Computed values

Compound, Case, Method, Remark, Result
low quartz (SiO2), B_Si–Mg_Si, DFT (r2SCAN), B_Si–Mg_Si(-3) may not be converged, binding energy (positive if they attract) (B_Si(-1) + Mg_Si(-2) → B_Si–Mg_Si(-3)) -2.03 eV
baddeleyite-type HfO2, S_O–Ta_Hf, PBE0, S_O–Ta_Hf(+5) may not be converged; the host may rearrange around S_O–Ta_Hf(+5); a level of S_O–Ta_Hf may be missing, binding energy (positive if they attract) (S_O(+4) + Ta_Hf(+1) → S_O–Ta_Hf(+5)) -0.75 eV